r2SCAN+rVV10 run on La8CN3 (#12) finished: ρλ figure of merit along the worst transport axis = 46.5 ×10⁻¹⁶ Ω m², degree of transport spin polarisation = 8 %
r²SCAN run on WMnRh2 (I4/mmm) finished: Rh-site Vzz = 1.06 ×10²¹ V/m², (Vxx − Vyy)/Vzz at the Rh site = 0.01
r²SCAN run on rock-salt CaO (#225) finished: Ca root mean square displacement (1D RMSD) at 298 K = 0.070 Å, O root mean square displacement (1D RMSD) at 298 K = 0.076 Å
r²SCAN run on Y6As2P3S (C2/m) finished: reflectance at a wavelength of 450 nm = 33 %, reflectance at a wavelength of 550 nm = 33 %, reflectance at a wavelength of 633 nm = 33 %, reflectance at a wavelength of 650 nm = 33 %
r²SCAN run on RbAuH4 (#15) finished: average on-site harmonic force constant for rubidium = 26 N/m, average on-site harmonic force constant for gold = 380 N/m, average on-site harmonic force constant for hydrogen = 97 N/m
r2SCAN+U run on ZnUSbO6 (#163) finished: average Bader volume per Zn atom = 8.6 Å³, average Bader volume per U atom = 15.5 Å³, average Bader volume per Sb atom = 8.8 Å³, average Bader volume per O atom = 13.0 Å³
Boltzmann equation in the hybrid HSE06 run on Ag2InGaS4 (#82), temperature: 300 finished: orientationally averaged κph at T = 300 K from the BTE with HSE06 force constants = 1.35 W/m·K, min. principal κL (300 K, BTE, HSE06) = 1.28 W/m·K, highest-to-lowest directional ratio of lattice thermal conductivity κl at 300 K obtained by solving the BTE with HSE06 = 1.08, avg. phonon linewidth/frequency (300 K, BTE, HSE06) = 3.31 %
a model fitted to full electron-phonon transport (PBEsol, on bands fitted to HSE06's) run on In3AlO6 (#148) finished: maximum n-type power factor (direction-averaged, from a model fitted to full matrix elements) = 5.3 μW/(cm K²)
HSE run on Na2Pd3O4 (#71), -2% uniaxial deformation along [001] finished: calculated energy band gap = 1.98 eV
r²SCAN run on Au2ZrAl (#225) finished: interband part of Im ε(ω) at a photon energy of 3 eV = 12, interband part of Im ε(ω) at a photon energy of 5 eV = 8.6
r2SCAN+rVV10 run on KScSe4 (#125) finished: volume = 24.7 Å3/atom
r²SCAN run on WAlGe (Fdd2) finished: volume = 14.9 Å3/atom
r2SCAN with hybrid band edges run on amorphous Si0.2Hf0.8O2/Si heterojunction (remark: a learned potential made the glass; this method failed its lab check) finished: conduction-edge offset (insulator relative to the semiconductor) = 1.78 eV, valence-edge offset (barrier for holes) = 3.702 eV
r2SCAN+rVV10 run on RbAgPtBr6 (#149) finished: mh* (ab plane) = 8.8 m_e, m*h,∥c = 9.0 m_e
r²SCAN run on CaCu5-type SrPt5 finished: Tc assuming an effective Coulomb repulsion μ* of 0.10 = 0.11 K, Tc assuming an effective Coulomb repulsion μ* of 0.16 = 0.00 K
r²SCAN run on GdFe4Al8 (I4/mmm) finished: max. atomic moment = 7.19 Bohr magnetons, μ_0M_s = 0.00 T, absolute DOS spin polarization at EF = 43 %, energy gain of the FM state over the most stable alternative spin configuration = -25 meV per magnetic atom
r²SCAN run on Fe2Al13 (#2) finished: C45 = -1.3 GPa, C46 = 6.2 GPa, C56 = 4.6 GPa
r2SCAN with HSE06 band edges run on Mg2CdO3 (P-3m1), N on O's site, site 2d at 1/3 2/3 0.81 finished: 300 K emission peak width (FWHM) for capture of a VBM hole by the -1 charge state = 0.54 eV
r²SCAN run on beta-Si3N4, Ge_Si-O_i associate (remark: the host may rearrange around Ge_Si–O_i(-2); the host may rearrange around O_i(-2)) finished: binding energy Eb for (Ge_Si-O_i)′′ from Ge_Si^× + O_i′′ (positive if bound) = 0.21 eV
r²SCAN run on InAl6Sb3As4 (#12), P = 8 GPa finished: density of states within about 0.4 eV of the Fermi energy = 0.302 states/eV per atom
r²SCAN run on La2Pt4B (P21/m) finished: Fermi-level density of states = 0.34 per eV per atom
r²SCAN run on CaPtZn2Ge (Imm2) finished: perceptual lightness L* = 80, redness (a*) = 2, b* = 14, chroma C* = 14
r²SCAN run on WAl12 (#204) finished: average Bader volume per W atom = 40.7 Å³, average Bader volume per Al atom = 14.5 Å³
GGA-PBEsol run on CoZnSb (#216), Pb_Sb defect, 1 in every 8 substituted finished: density of states within about 0.4 eV of the Fermi energy = 0.734 states/eV per atom
r2SCAN+rVV10 run on RbCeCdTe3 (#63) finished: Ce-site μ_spin magnitude (incl. SOC) = 1.04 Bohr magnetons
r²SCAN run on Y3TiGa12 (#123) finished: compression modulus = 78 GPa
r²SCAN run on Sc6Pd5 (#65) finished: E_f = -0.80 eV/atom
HSE06+SOC run on Ga2GeTe (I-42d), holes finished: maximum PF/τ at 300 K with a Seebeck coefficient of at least 100 μV/K in magnitude = 4.9 ×10¹⁰ W/(m K² s), maximum PF/τ at 600 K with a Seebeck coefficient of at least 100 μV/K in magnitude = 20 ×10¹⁰ W/(m K² s), maximum PF/τ at 900 K with a Seebeck coefficient of at least 100 μV/K in magnitude = 45 ×10¹⁰ W/(m K² s)
r2SCAN+rVV10 run on TiOCl3 (P21) finished: energy above the convex hull = 30 meV atom⁻¹, atomisation energy per atom = 4.31 eV/atom, ρ_calc = 2.37 g/cm^3
r²SCAN run on Ba4NiO5 (#129) finished: ρ_calc = 6.12 g/cm^3, decomposition energy ΔEd (compound minus competing phases) = 41 meV atom⁻¹, atomisation energy per atom = 5.14 eV/atom
r²SCAN run on NiGa2S4 (#5) finished: average Bader volume per Ni atom = 13.0 Å³, average Bader volume per Ga atom = 12.4 Å³, average Bader volume per S atom = 26.6 Å³
r²SCAN run on NbW3 (#166), (12-38) surface plane finished: work function φ = 4.08 eV